Calculations on La4Pt3Ga16 in P4/mmm with DFT (r2SCAN) yield a CIE 1976 lightness of 82, a CIELAB red-green coordinate a* of 0.00, a CIELAB b* (+ yellow, − blue) of 1 and a chroma C* of 2. Calculations on GeC in P42/mnm, no. 136 with DFT (LDA) yield a volume of 12 Å3/atom. With r2SCAN+rVV10 with dielectric-dependent hybrid r2SCAN band edges, we obtain for AgGaSe2(101) [I-42d]/CuInSe2(101) [I-42d] (remark: not checked against measurements) a barrier height for holes going from AgGaSe2 to CuInSe2 of -0.46 eV and a barrier height for electrons going from CuInSe2 to AgGaSe2 of 0.37 eV. With DFT (r2SCAN), we obtain for SrPdGa in P-6m2, no. 187 a Bader partial charge averaged over Sr sites of 1.39 e, a Bader partial charge averaged over Pd sites of -1.16 e and a Bader partial charge averaged over Ga sites of -0.22 e. With DFT (r2SCAN), we obtain for SrCaAg2 in Pmma, no. 51 an absolute value of eQV_zz/h at the calcium nucleus of 0.758 MHz and a Ca NQR frequency ν_NQR (highest line) of 0.157 MHz. With hybrid DFT (HSE06), we obtain for C23H18Ag2N12 in P1, no. 1 a calculated lowest direct bandgap of 3.60 eV and a calculated band gap with SOC of 3.56 eV. With hybrid DFT (HSE06), we obtain for Ru3IrNi2 in P3m1, no. 156 (remark: without LO-TO splitting) a top zone-centre optical mode of 276 cm⁻¹. With r2SCAN + SOC, we obtain for p-type conduction in Cu2Al2SeS3 in C2, no. 5 a Seebeck coefficient at 900 K and a carrier concentration of 1e+18 cm⁻³ of 784 μV/K, a Seebeck coefficient at 900 K and a carrier concentration of 1e+19 cm⁻³ of 586 μV/K, a Seebeck coefficient at 900 K and a carrier concentration of 1e+20 cm⁻³ of 391 μV/K and a Seebeck coefficient at 900 K and a carrier concentration of 1e+21 cm⁻³ of 214 μV/K. Calculations on PbBiSbTe4 in P21/m with r2SCAN+rVV10 yield a calculated bandgap of 0.6 eV. Calculations on CsDyS2 in P63/mmc, no. 194 with MS-B86bl yield a magnetization M of 1.2 μ_B/atom. With DFT (r2SCAN), we obtain for Na4Sn2Si3O12 in R-3c, no. 167 a volume of 12 Å3/atom. Calculations on PdSe2 in C2/c with DFT (r2SCAN) yield a C11 of 111 GPa, a C12 of 47.3 GPa, a C13 of 26.8 GPa, a C22 of 55.9 GPa, a C23 of 24.9 GPa and a C33 of 162 GPa. With DD-RSH-CAM, we obtain for Sr2HfPtO6 in Fm-3m, no. 225 (under 10 GPa) an energy at which optical absorption first reaches 10 per micrometre of 6.536 eV, a R at 589 nm of 11.51 %, a RI at 589 nm of 2.027, an extinction coefficient κ (λ = 589 nm) of 0.000, a RI at 193 nm of 2.501 and an extinction coefficient κ (λ = 193 nm) of 0.115. With r2SCAN+U, we obtain for Fr2NaNpCl6 in Fm-3m, no. 225 an average Bader volume of Fr of 44.8 Å³, an average Bader volume of Na of 9.0 Å³, an average Bader volume of Np of 20.6 Å³ and an average Bader volume of Cl of 35.4 Å³. Calculations on p-type conduction in Ti3Sn2O10 in Cmm2, no. 35 with HSE06 + SOC yield a Seebeck coefficient at 600 K and a carrier concentration of 1e+18 cm⁻³ of 651 μV/K, a Seebeck coefficient at 600 K and a carrier concentration of 1e+19 cm⁻³ of 453 μV/K, a Seebeck coefficient at 600 K and a carrier concentration of 1e+20 cm⁻³ of 259 μV/K and a Seebeck coefficient at 600 K and a carrier concentration of 1e+21 cm⁻³ of 96 μV/K. Calculations on VMoB4 in Immm, no. 71 with DFT (r2SCAN) yield a magnetization M of 0.0 μ_B/atom.